{"compound": "hexagonal WCo7", "space_group": "P-6m2, #187", "method": "DFT (r2SCAN)", "absorption cross section per unit volume of a small sphere in water from 400 to 700 nm [μm²/μm³]": 7.5, "absorption cross section per unit volume of a small sphere in water from 700 to 1350 nm [μm²/μm³]": 2.9}
{"compound": "rhombohedral Y8As3Se5", "space_group": "R-3m, #166", "method": "DFT (r2SCAN)", "absorption cross section per unit volume of a small sphere in water from 400 to 700 nm [μm²/μm³]": 13, "absorption cross section per unit volume of a small sphere in water from 700 to 1350 nm [μm²/μm³]": 30}
{"compound": "orthorhombic La6Au5In", "space_group": "Immm, #71", "method": "DFT (r2SCAN)", "absorption cross section per unit volume of a small sphere in water from 400 to 700 nm [μm²/μm³]": 29, "absorption cross section per unit volume of a small sphere in water from 700 to 1350 nm [μm²/μm³]": 6.0}
{"compound": "hexagonal Hf5CuPb3", "space_group": "P6_3/mcm, #193", "method": "DFT (r2SCAN)", "absorption cross section per unit volume of a small sphere in water from 400 to 700 nm [μm²/μm³]": 12, "absorption cross section per unit volume of a small sphere in water from 700 to 1350 nm [μm²/μm³]": 5.9}
{"compound": "orthorhombic Sc5Pt4Ge6", "space_group": "Immm, #71", "method": "DFT (r2SCAN)", "absorption cross section per unit volume of a small sphere in water from 400 to 700 nm [μm²/μm³]": 11, "absorption cross section per unit volume of a small sphere in water from 700 to 1350 nm [μm²/μm³]": 4.2}
{"compound": "trigonal Pd2Au7", "space_group": "P-31m, #162", "method": "DFT (r2SCAN)", "absorption cross section per unit volume of a small sphere in water from 400 to 700 nm [μm²/μm³]": 23, "absorption cross section per unit volume of a small sphere in water from 700 to 1350 nm [μm²/μm³]": 4.5}
{"compound": "orthorhombic Ba4PtZn3", "space_group": "Pmm2, #25", "method": "DFT (r2SCAN)", "absorption cross section per unit volume of a small sphere in water from 400 to 700 nm [μm²/μm³]": 32, "absorption cross section per unit volume of a small sphere in water from 700 to 1350 nm [μm²/μm³]": 7.4}
{"compound": "Nb12RuSn3", "space_group": "Pmmm", "method": "DFT (r2SCAN)", "absorption cross section per unit volume of a small sphere in water from 400 to 700 nm [μm²/μm³]": 12, "absorption cross section per unit volume of a small sphere in water from 700 to 1350 nm [μm²/μm³]": 3.2}
{"compound": "rock-salt MnN", "space_group": "Fm-3m", "method": "DFT (r2SCAN)", "absorption cross section per unit volume of a small sphere in water from 400 to 700 nm [μm²/μm³]": 28, "absorption cross section per unit volume of a small sphere in water from 700 to 1350 nm [μm²/μm³]": 6.0}
{"compound": "orthorhombic AgAu3Zn2", "space_group": "Cmmm, #65", "method": "DFT (r2SCAN)", "absorption cross section per unit volume of a small sphere in water from 400 to 700 nm [μm²/μm³]": 21, "absorption cross section per unit volume of a small sphere in water from 700 to 1350 nm [μm²/μm³]": 1.2}
{"compound": "tetragonal CaRuGa", "space_group": "P4/nmm, #129", "method": "DFT (r2SCAN)", "absorption cross section per unit volume of a small sphere in water from 400 to 700 nm [μm²/μm³]": 15, "absorption cross section per unit volume of a small sphere in water from 700 to 1350 nm [μm²/μm³]": 6.1}
{"compound": "tetragonal Zr2Ni2SnSb", "space_group": "I-42d, #122", "method": "DFT (r2SCAN)", "absorption cross section per unit volume of a small sphere in water from 400 to 700 nm [μm²/μm³]": 6.4, "absorption cross section per unit volume of a small sphere in water from 700 to 1350 nm [μm²/μm³]": 1.6}